Calculated properties

We ran r2SCAN+D3(BJ) on NbSe<sub>2</sub> (niobium diselenide) (#186) (+1% uniaxial strain along [11-20]) and found that its a is 3.461 Å, its cell parameter along the c axis is 25.17 Å, its theoretical density is 6.340 g/cm^3, its nearest-neighbor distance averaged over all atoms is 2.593 Å, its shortest bond length from Nb to its first coordination sphere is 2.589 Å and its maximum distance from Nb to its first-shell neighbors is 2.606 Å. As measured, unstrained NbSe2 (hexagonal, P63/mmc) has a density of 6.3 g/cm³ (298 K).
When Br<sub>6</sub>K<sub>2</sub>LiPu (#14) is calculated with r2SCAN+U, the electric field gradient V<sub>zz</sub> at K is -0.64 ×10²¹ V/m², the η of the EFG at K is 0.25, the magnitude of e²qQ/h at the K site is 0.937 MHz, the highest NQR transition frequency for K is 0.474 MHz, the electric field gradient V<sub>zz</sub> at Li is -0.014 ×10²¹ V/m² and the η of the EFG at Li is 0.75.
We ran DD-RSH-CAM on GeLi<sub>2</sub>S<sub>4</sub>Zn (#5) and found that its lowest photon energy hν with α ≥ 10 μm⁻¹ is 4.985 eV, its 589 nm reflectivity is 14.31 %, its 589 nm refractive index is 2.217, its k (589 nm) is 0.000, its 193 nm refractive index is 3.142 and its k (193 nm) is 0.789.
When N<sub>6</sub>Nb<sub>4</sub>Y (#63) is calculated with DFT-r2SCAN, the wavelength of the reflectance dip is 420 nm and the reflectance at the dip minimum is 30 %.
We ran DFT-r2SCAN on CrPd<sub>3</sub>S<sub>4</sub> (#215) and found that its ⟨V<sub>Bader</sub>⟩(Pd) is 20.6 Å3, its ⟨V<sub>Bader</sub>⟩(Cr) is 9.4 Å3 and its ⟨V<sub>Bader</sub>⟩(S) is 25.7 Å3.
We ran r2SCAN+rVV10 on AuIn5Te8 (P-42m) and found that its cell volume per atom is 34.6 Å³/atom.
When ordered Mg<sub>0.8</sub>Zn<sub>0.2</sub>Se (#160) is calculated with r2SCAN+rVV10, the modulus of rigidity is 18.7 GPa, the tensile modulus is 50.2 GPa, the negative ratio of transverse to axial strain is 0.34, the theoretical density is 3.66 g/cm^3, the bulk modulus is 53.5 GPa and the universal elastic anisotropy index is 1.2.
When the (21-31) surface plane of GeHf<sub>2</sub> (#189) is calculated with DFT-r2SCAN, the surface energy σ is 2.11 J/m².
We ran r2SCAN with HSE06 band edges on a Rb<sub>Nd</sub> center in beta-Mo<sub>2</sub>NdO<sub>8</sub>Rb and found that its number of unpaired electrons outside 4f shells in charge state -1 is 1 and its number of unpaired electrons outside 4f shells in charge state -2 is 0.00.
When LaSe<sub>3</sub>Sr<sub>2</sub> (#12) is calculated with r2SCAN+rVV10, the R at λ = 450 nm is 13 %, the R at λ = 550 nm is 8 %, the R at λ = 633 nm is 8 % and the R at λ = 650 nm is 8 %.
When PSe<sub>2</sub>Y<sub>3</sub> (#164) is calculated with PBEsol+SOC, the electronic density of states near the Fermi level (within about 0.2 eV) is 0.422 states/eV per atom.
When Co<sub>5</sub>NiSc<sub>6</sub> (#65) is calculated with DFT-r2SCAN, the calculated band gap is 0.00 eV.
We ran r2SCAN+SOC on holes in Cr<sub>2</sub>O<sub>8</sub>RbSc (#12) and found that its Seebeck coefficient α for a doping density of 1e+18/cm³ at 900 K is 801 uV/K, its Seebeck coefficient α for a doping density of 1e+19/cm³ at 900 K is 602 uV/K, its Seebeck coefficient α for a doping density of 1e+20/cm³ at 900 K is 404 uV/K and its Seebeck coefficient α for a doping density of 1e+21/cm³ at 900 K is 209 uV/K.
We ran r2SCAN+U+rVV10 on CrF<sub>6</sub>Xe (#14) and found that its mean local plus induced spin moment per Cr atom is 2 μB.
We ran r2SCAN+rVV10 on AsBi<sub>3</sub>Se<sub>2</sub> (#15) and found that its N(E<sub>F</sub>) is 0.50 per eV per atom.
When NaHSO4 (P21/c) is calculated with DFT-HSE06, the calculated minimum direct band gap is 7.65 eV and the calculated band gap with SOC is 7.65 eV.